compound  symmetry  theory  calculated lowest direct bandgap [eV]
rubidium potassium tin oxide (RbK3SnO3)  P1  DFT-HSE06  2.82